Simulation summary

* layered CoLiO2 (R-3m): r2SCAN+U ε_∞ 5.29, ionic contribution to the dielectric constant 6.96, refractive index (RI) 2.30, birefringence Δn 0.553, sub-bandgap reflectance 0.155, electronic dipole polarizability 4.47 Å³ per formula unit
* AsOF (Pnma): SevenNet-0+D3(BJ) (machine-learned potential) atomic volume 14 Å³/atom
* ScCsCl2F2 (P4/mmm): r2SCAN+rVV10 electron effective mass 2.70 m₀
* VFe2Se3 (P2_1/m): r2SCAN+rVV10 electron effective mass 8.50 m₀
* ScFe6Ge4 (R-3m), spins parallel: DFT (LDA) atomic volume 12 Å³/atom
* Ge0.46Si0.17Se0.37 glass: r2SCAN+rVV10 (remark: a learned potential made the glass) phonon heat capacity C_v(500 K) in the harmonic approximation 0.358 kJ/(kg K), phonon heat capacity C_v(600 K) in the harmonic approximation 0.362 kJ/(kg K)
* Mg2Ba5(110) surface (Ibam), outermost layer Ba, subsurface Mg: DFT-r2SCAN WF 2.3 eV
* InGa2AlS6 (C2/c): DFT-r2SCAN 11 component of the elastic stiffness tensor in Voigt notation 118 GPa, 12 component of the elastic stiffness tensor in Voigt notation 44.9 GPa, 13 component of the elastic stiffness tensor in Voigt notation 50.1 GPa, 22 component of the elastic stiffness tensor in Voigt notation 128 GPa, 23 component of the elastic stiffness tensor in Voigt notation 57.7 GPa, 33 component of the elastic stiffness tensor in Voigt notation 135 GPa
* Sn7Pd5 (I4mm): DFT-r2SCAN 11 component of the elastic stiffness tensor in Voigt notation 153 GPa, 12 component of the elastic stiffness tensor in Voigt notation 79.7 GPa, 13 component of the elastic stiffness tensor in Voigt notation 70.7 GPa, 33 component of the elastic stiffness tensor in Voigt notation 133 GPa, 44 component of the elastic stiffness tensor in Voigt notation 25.8 GPa, 66 component of the elastic stiffness tensor in Voigt notation 43.0 GPa
* Sc2PdCuGa4 (Amm2): DFT-r2SCAN Drude plasma frequency 3.4 eV, root mean square electron velocity on the Fermi surface 0.48 ×10⁶ m/s, DOS at E_F summed over both spin channels 0.30 per eV per atom, electron–phonon coupling constant λ 0.26, λ_tr 0.28, phonon energy at which the cumulative transport electron-phonon coupling reaches half its total 17 meV
* Y2RhCu (P21/m): DFT-r2SCAN CIELAB lightness L* 77, a* 1, CIELAB b* 0.00, C*_ab 1
* GaTa2Zr (Cmcm): DFT-r2SCAN CIELAB lightness L* 76, a* 0.00, CIELAB b* 5, C*_ab 5
* cubic ZrIr3(110)/cubic AlP(110) junction: r2SCAN+rVV10 closest atomic contact across the interface 2.18 Å, interface dipole barrier -0.00992 eV
* LaCrSeO6 (P-31c): DFT-HSE06 computed band gap E_g 3.9 eV
* AlZnSbTe (R3m): LAK hole eff. mass (directional harmonic avg.) 0.222 m₀
* Pb2MnV2O9H (P2_1/m): r2SCAN+U energy above hull (E_hull) 0.0 meV/atom, ρ 6.12 g/cm³, DFT+SOC formation energy -1.953 eV per atom